DFT results

formula	space group	system	method	remark	result
orthorhombic YF3	Pnma	Zn interstitial migration, charge state +2	DFT (r2SCAN)	-	[0 1 0] migration barrier 1.44 eV; three-dimensional diffusion barrier (upper limit) 2.02 eV
(110) cubic double perovskite Ba2ZnWO6 surface	-	top layer 2 O, then Ba2ZnWO2, from the bulk band edges	DFT (r2SCAN)	-	surface ionization potential 6.3 eV
TiCo4Ni	F-43m	-	MACE-MPA-0 (machine-learned potential)	-	bulk modulus 209 GPa
KNaCuF6	P312	-	DFT (r2SCAN)	-	me* 42.00 m0
ordered SnSe0.25S0.75	Pmn2_1	-	r²SCAN+rVV10	-	energy above the convex hull 65 meV atom⁻¹; cohesion energy 3.67 eV per atom; mass density 5.04 g cm⁻³; ΔHf (incl. SOC) -0.436 eV per atom
AcHfIrO6	P312	-	DFT (r2SCAN)	-	computed Eg (direct) 0.47 eV; computed band gap including spin-orbit coupling 0.37 eV
K2ZnPo2	Ibam	-	r²SCAN+rVV10	-	mh* along b 1.3 m0; hole effective mass along the a axis 1.4 m0; mh* (∥ c) 2.7 m0
fcc Cu(111) with a cubic PtSn2(111) overlayer, lattice match 2	-	-	r²SCAN+rVV10	-	separation work 1.94 J m⁻²; shortest film–substrate distance 2.63 Å; contact potential difference (CPD) -0.639 eV
Pd2RuTe2	Ibam	-	DFT (r2SCAN)	-	average Bader charge of Pd -0.12 e; average Bader charge of Ru -0.12 e; average Bader charge of Te 0.18 e
Sr2Cu3Ge5	Ibam	-	DFT (r2SCAN)	-	interband contribution to ε2 at 3 eV 14; interband contribution to ε2 at 5 eV 7.4
AuAlS2	R-3m	-	PBEsol+D3(BJ)	-	me* 0.30 m0
ordered Hf0.5Ti0.5Se3	Pm	-	DFT (LDA)	doubtful: it includes the strain energy of another functional's geometry	formation energy -0.9 eV per atom
4H-SiC	P6_3mc	B–O defect pair (B(Si)–O(i))	hybrid DFT (HSE06)	B_Si–O_i can rearrange into a lower defect	net magnetic moment of the defect with charge 0 1 Bohr magnetons; net magnetic moment of the defect with charge -1 0 Bohr magnetons
Ag3FeBr2F6	C2	-	r²SCAN+U	-	magnetisation μ0M 0.17 T; spin polarization at the Fermi level 99 %
HfZrTiNi2Pd2As4	Pm	-	DFT (r2SCAN)	-	bulk resistivity times mean free path along the axis where the product is largest 252 ×10⁻¹⁶ Ω m²
Ca2CoCuN	P4/mmm	-	DFT (r2SCAN)	-	largest magnetic moment from the spin density integrated over an atomic sphere 1.14 Bohr magnetons
TlF	P-3m1	-	hybrid DFT (HSE06)	-	computed band gap 4.0 eV
C4H7NO5	P2_12_12_1	-	r²SCAN+rVV10	-	C 2p orbital occupancy per atom 2.2; carbon 2p band centre (filled states only, valence band top at zero) -5.84 eV; H 1s orbital occupancy per atom 0.5; hydrogen 1s band centre (filled states only, valence band top at zero) -6.68 eV; O 2p orbital occupancy per atom 4.7; oxygen 2p band centre (filled states only, valence band top at zero) -3.61 eV
Tl3AsBr6	P2_1/c	-	r²SCAN+rVV10	-	energy above the convex hull 26 meV atom⁻¹; cohesion energy 2.65 eV per atom; mass density 5.94 g cm⁻³; ΔHf (incl. SOC) -0.693 eV per atom
Y2RhAs2	P6_3/mmc	-	DFT (r2SCAN)	-	unscreened free-electron (Drude) plasma energy 3.10 eV; smallest principal value of unscreened ħω_p 0.70 eV; lowest plasmon energy ħω_pl 16.12 eV; solar absorptivity of the opaque material 55 %; daylight transmission at 10 nm thickness 48 %; width of the photon-energy range with hyperbolic dispersion 0.14 eV
C16H20Br4CdN6O8	P-1	-	hybrid DFT (HSE06)	-	computed Eg (direct) 4.84 eV; computed band gap including spin-orbit coupling 4.82 eV
BiSbO3	Pna2_1	-	DFT (r2SCAN)	-	static relative permittivity 29
RaF2	Fm-3m	-	the relaxation of a second structure type (r²SCAN)	-	Eg^DFT (rutile phase) 5.88 eV
AgAlSiS4	I-4	electrons	HSE06+SOC	-	Seebeck coefficient (1e+18 cm⁻³ doping, 900 K) -647 uV/K; Seebeck coefficient (1e+19 cm⁻³ doping, 900 K) -451 uV/K; Seebeck coefficient (1e+20 cm⁻³ doping, 900 K) -271 uV/K; Seebeck coefficient (1e+21 cm⁻³ doping, 900 K) -128 uV/K
wolframite-type GaTaO4	-	-	DFT-PBEsol	-	formation energy -2.5 eV per atom
Ca5RhAg4	P4/mmm	-	DFT (r2SCAN)	-	bulk modulus 45 GPa
LiTlHPO3	C2	conduction electrons	HSE06+SOC	-	Seebeck coefficient (1e+18 cm⁻³ doping, 300 K) -684 uV/K; Seebeck coefficient (1e+19 cm⁻³ doping, 300 K) -486 uV/K; Seebeck coefficient (1e+20 cm⁻³ doping, 300 K) -290 uV/K; Seebeck coefficient (1e+21 cm⁻³ doping, 300 K) -113 uV/K
Ta4Mo3Cr	P4/mmm	-	DFT (r2SCAN)	-	L* 76; a* value 2; b* (CIELAB color) -1; chroma in the CIE L*a*b* colour space 2
MgCd7Te8	F-43m	-	r²SCAN+SOC	-	r2SCAN+SOC band gap 1.16 eV
Y2ZnIn	P4/mmm	+2.4% [001] uniaxial strain, lateral dimensions fixed	MACE-MPA-0 (machine-learned potential)	-	lowest Γ-point phonon frequency excluding acoustic modes (imaginary reported as negative) 85.54 cm⁻¹
NaS2	I-42d	N dopant on a S site (N(S)), Wyckoff position 16e at (0.12, 0.65, 0.65)	r²SCAN with HSE06 band edges	-	number of unpaired electrons per defect of charge +1 0.00; number of unpaired electrons per defect of charge 0 1; number of unpaired electrons per defect of charge -1 0.00
Tl2Cu2US4	C2/m	-	DFT (r2SCAN)	-	mh* along b 0.56 m0; mh* (∥ c) 9.8 m0